First-principles data

compound	space group	functional	result
NpNi2Pb2	I4/mmm	PET-OMat-S (machine-learned potential)	cell volume 216.3 Å³; number of formula units Z 2
MgZnSSe	Pmm2	PW91+U	cell volume (4 atoms) 92.28 Å³; volume per atom 23.07 Å³
Lu3Ta2O9(OH)	Pc	r2SCANh	cell volume 372.5 Å³; number of atoms in the cell 32; volume per atom 11.64 Å³
Zr2TiSe6 (zirconium titanium selenide)	C2/m	r2SCAN+D3(BJ)	cell volume (18 atoms) 437.5 Å³
LiIrGe (lithium iridium germanide)	Pnma	r2SCAN	cell volume 189.4 Å³; number of atoms in the cell 12; volume per atom 15.78 Å³
B1 O9 Ta3	Imma	HSE06	cell volume (52 atoms) 702.5 Å³; volume per atom 13.51 Å³
Br1 Cd1 Cl5 K1 Sb1	P1	PET-MAD-S 1.6+D3(BJ) (machine-learned potential)	cell volume (9 atoms) 274.9 Å³
Sc2HfN (scandium hafnium nitride)	Immm	r2SCAN	cell volume (8 atoms) 145.0 Å³; volume per atom 18.12 Å³
HfMo2N2 (hafnium molybdenum nitride)	Immm	r2SCAN	cell volume (Z = 2) 119.6 Å³; volume per atom 11.96 Å³
MnP-type NiSi	Pnma	revTPSS	cell volume (Z = 4) 93.44 Å³
NaInZrSe3 (sodium indium zirconium selenide)	P21/m	r2SCAN	cell volume 309.2 Å³; number of formula units Z 2; volume per atom 25.77 Å³
Sr-Pd compound SrPd	Pm-3m	PBE	cell volume 52.22 Å³; number of formula units Z 1
ZrTiGe (zirconium titanium germanide)	Ima2	r2SCAN	cell volume (Z = 4) 218.4 Å³
CsKScInCl6	R3	SCAN+rVV10	cell volume (hexagonal axes) 924.1 Å³; number of formula units Z 3
Al2 Ga3 N4 P1	R3m	HISS	cell volume (hexagonal axes, Z = 3) 368.2 Å³; volume per atom 12.27 Å³
BeSe (beryllium selenide)	P-3m1	SCAN+rVV10	cell volume (Z = 2) 73.88 Å³